Computed values

Compound  Space group  experiment  Functional  Result
CeCmZr2O7  Imma  -  r2SCAN+U shifted to the HSE06 gap  a-axis refractive index at 589 nm 2.09; index of refraction for b-polarized light (589 nm) 2.08; refractive index along the c axis at 589 nm 2.08
NaZn2(SO3)2(OH)·H2O  P-1  -  r2SCAN+rVV10 shifted to the HSE06 gap  refractive index n at 47° from [010] (λ = 589 nm) 1.65; principal refractive index at 589 nm (axis inclined 42° to c) 1.74; index of refraction at 18° to the a-axis for a wavelength of 589 nm 1.75
C₄H₄N₂O₃  P2₁/c, No. 14  -  r2SCAN+rVV10 shifted to the HSE06 gap  index of refraction for b-polarized light (589 nm) 1.53; principal refractive index at 589 nm (axis inclined 3° to c) 1.69; principal refractive index at 589 nm (axis close to the bc-plane normal) 1.76
CsMo3I3Cl4  P-31c  -  r2SCAN+U+rVV10 shifted to the HSE06 gap  ordinary index no at 589 nm (E ⊥ c) 2.39; refractive index along the c axis at 589 nm 2.36
CaCr2O4  Pmmn  -  r2SCAN+U shifted to the HSE06 gap  a-axis refractive index at 589 nm 2.05; index of refraction for b-polarized light (589 nm) 1.97; refractive index along the c axis at 589 nm 2.06
LiScI4  C2/m  -  r2SCAN+rVV10 shifted to the HSE06 gap  principal refractive index at 589 nm (axis inclined 59° to c) 2.23; index of refraction for b-polarized light (589 nm) 2.32; index of refraction at 31° to the a-axis for a wavelength of 589 nm 2.40
CdCu₂SiTeS₃  Cm, No. 8  -  r2SCAN shifted to the HSE06 gap  index of refraction for b-polarized light (589 nm) 2.84; index of refraction at 23° to the a-axis for a wavelength of 589 nm 2.98; principal refractive index at 589 nm (axis inclined 59° to c) 3.02
Rb2Ca(SeO3)2  R-3m  -  r2SCAN shifted to the HSE06 gap  ordinary index no at 589 nm (E ⊥ c) 1.80; refractive index along the c axis at 589 nm 1.65
Ba5(AsO4)2(SO4)S  Pm  -  r2SCAN shifted to the HSE06 gap  index of refraction at 8° to the a-axis for a wavelength of 589 nm 1.82; refractive index approximately perpendicular to (001) at a wavelength of 589 nm 1.82; index of refraction for b-polarized light (589 nm) 1.84
MnRb₂Cl₂F₂  I4/mmm, No. 139  -  r2SCAN+U shifted to the HSE06 gap  ordinary index no at 589 nm (E ⊥ c) 1.60; refractive index along the c axis at 589 nm 1.64
PtCs₂TeSe  Imm2, No. 44  -  r2SCAN+rVV10 shifted to the HSE06 gap  a-axis refractive index at 589 nm 3.18; index of refraction for b-polarized light (589 nm) 2.24; refractive index along the c axis at 589 nm 2.67
K₂Nb₃Cl₉ (potassium niobium chloride)  C2/m, No. 12  -  r2SCAN+rVV10 shifted to the HSE06 gap  refractive index approximately perpendicular to (001) at a wavelength of 589 nm 1.90; index of refraction for b-polarized light (589 nm) 1.97; index of refraction at 4° to the a-axis for a wavelength of 589 nm 2.05
C₁₂H₂₁NO  P-1, No. 2  -  r2SCAN+rVV10 shifted to the HSE06 gap  principal refractive index at 589 nm (axis inclined 39° to c) 1.57; principal refractive index at 589 nm (axis inclined 52° to c) 1.57; refractive index n at 44° from [010] (λ = 589 nm) 1.65
Ca₂MgBi₂ intermetallic  Ibam, No. 72  -  r2SCAN shifted to the HSE06 gap + spin-orbit coupling  a-axis refractive index at 589 nm 4.43; index of refraction for b-polarized light (589 nm) 4.04; refractive index along the c axis at 589 nm 4.17
K₂WCl₆ (potassium tungsten chloride)  C2/m, No. 12  -  r2SCAN+U+rVV10 shifted to the HSE06 gap  principal refractive index at 589 nm (axis inclined 39° to c) 1.96; refractive index n at 40° from [010] (λ = 589 nm) 1.99; principal refractive index at 589 nm (axis close to the bc-plane normal) 2.04
CuBa₂O₂F₂  I4/mmm, No. 139  -  r2SCAN shifted to the HSE06 gap  ordinary index no at 589 nm (E ⊥ c) 2.20; refractive index along the c axis at 589 nm 1.76
In₁₁Sb₃O₂₄  P1, No. 1  -  r2SCAN shifted to the HSE06 gap  principal refractive index at 589 nm (axis inclined 22° to c) 2.06; principal refractive index at 589 nm (axis close to the bc-plane normal) 2.07; refractive index n at 42° from [010] (λ = 589 nm) 2.07
(C₄H₄N₂)(C₄H₄O₄)  P-1, No. 2  -  r2SCAN+rVV10 shifted to the HSE06 gap  principal refractive index at 589 nm (axis inclined 36° to c) 1.47; index of refraction at 48° to the a-axis for a wavelength of 589 nm 1.83; refractive index n at 20° from [010] (λ = 589 nm) 1.93
PaHTeSe  R3m, No. 160  -  r2SCAN+rVV10 shifted to the HSE06 gap  ordinary index no at 589 nm (E ⊥ c) 4.59; refractive index along the c axis at 589 nm 4.06
C₂₀H₂₈Cu₃N₄O₁₆  P-1, No. 2  -  r2SCAN+rVV10 shifted to the HSE06 gap  principal refractive index at 589 nm (axis inclined 32° to c) 1.56; index of refraction at 29° to the a-axis for a wavelength of 589 nm 1.64; refractive index n at 28° from [010] (λ = 589 nm) 1.74
CoAl₂Cl₈ (cobalt aluminum chloride)  C2/c, No. 15  -  r2SCAN+U+rVV10 shifted to the HSE06 gap  RI (589 nm, ⊥ bc plane) 1.71; index of refraction for b-polarized light (589 nm) 1.73; refractive index along the c axis at 589 nm 1.75
rankinite (Ca₃Si₂O₇)  -  refractive index = 1.644 (rankinite, at 589 nm, biaxial crystal)  r2SCAN shifted to the HSE06 gap  index of refraction at 57° to the a-axis for a wavelength of 589 nm 1.66; index of refraction for b-polarized light (589 nm) 1.67; principal refractive index at 589 nm (axis inclined 28° to c) 1.67
C₁₅H₂₃NO  C2, No. 5  -  r2SCAN+rVV10 shifted to the HSE06 gap  principal refractive index at 589 nm (axis inclined 42° to c) 1.60; index of refraction for b-polarized light (589 nm) 1.67; index of refraction at 37° to the a-axis for a wavelength of 589 nm 1.73
ZnCaSiO₄  Cmcm, No. 63  -  r2SCAN shifted to the HSE06 gap  a-axis refractive index at 589 nm 1.72; index of refraction for b-polarized light (589 nm) 1.75; refractive index along the c axis at 589 nm 1.76
MgHfO₃ (magnesium hafnium oxide)  R-3, No. 148  -  r2SCAN shifted to the HSE06 gap  ordinary index no at 589 nm (E ⊥ c) 1.95; refractive index along the c axis at 589 nm 1.86
LaPoI  Pmmn, No. 59  -  r2SCAN shifted to the HSE06 gap + spin-orbit coupling  a-axis refractive index at 589 nm 3.20; index of refraction for b-polarized light (589 nm) 4.21; refractive index along the c axis at 589 nm 2.85
Li2PmYS4  P2/m  -  r2SCAN shifted to the HSE06 gap  RI (589 nm, ⊥ bc plane) 2.38; index of refraction for b-polarized light (589 nm) 2.50; refractive index along the c axis at 589 nm 2.50
Rb2MnFe(CN)6  R-3m  -  r2SCAN shifted to the HSE06 gap  ordinary index no at 589 nm (E ⊥ c) 1.73; refractive index along the c axis at 589 nm 1.70
C₁₂H₂₄N₃O₁₂Sm  R3, No. 146  -  r2SCAN+rVV10 shifted to the HSE06 gap  ordinary index no at 589 nm (E ⊥ c) 1.62; refractive index along the c axis at 589 nm 1.66
Ag4O2N2S  Pna21  -  r2SCAN shifted to the HSE06 gap  a-axis refractive index at 589 nm 2.58; index of refraction for b-polarized light (589 nm) 2.40; refractive index along the c axis at 589 nm 2.43
KGdP₂O₇·2H₂O  P2₁/c, No. 14  -  r2SCAN shifted to the HSE06 gap  index of refraction at 35° to the a-axis for a wavelength of 589 nm 1.55; principal refractive index at 589 nm (axis inclined 32° to c) 1.56; index of refraction for b-polarized light (589 nm) 1.56
thenardite-type Cd₂SiO₄  -  -  r2SCAN shifted to the HSE06 gap  a-axis refractive index at 589 nm 1.88; index of refraction for b-polarized light (589 nm) 1.86; refractive index along the c axis at 589 nm 1.92